Calculated properties

monoclinic Na$_2$CaNpTe$_4$ (P2/m, no. 10) | r2SCAN+rVV10 | Np spin moment magnitude (with SOC) 3.11 μ_B
hexagonal V$_3$AsTe$_3$ (P6$_3$/m, no. 176) | DFT (r2SCAN) | V spin moment magnitude (with SOC) 1.66 μ_B